Within HSE06+D3(BJ), Ti<sub>2</sub>MoS<sub>5</sub>Se (Cm, no. 8) is found to have a volume of the conventional unit cell of 318.1 Å³ and a number of formula units Z of 2.
Within r2SCAN meta-GGA, CoOs<sub>3</sub> (P6<sub>3</sub>/mmc, no. 194) is found to have a volume of the conventional unit cell of 104.5 Å³, a number of atoms in the cell of 8 and a volume per atom of 13.06 Å³.
MgCd<sub>3</sub>S<sub>2</sub>Se<sub>2</sub> (R3m, no. 160) was studied in HSE06 hybrid DFT, where its volume of the conventional unit cell (hexagonal axes, 24 atoms) equals 503.5 Å³.
Na<sub>3</sub>Ag<sub>3</sub>Zn<sub>2</sub>NiO<sub>6</sub> (P31m, no. 157) was studied in GGA-PBEsol, where its volume of the conventional unit cell (15 atoms) equals 196.7 Å³.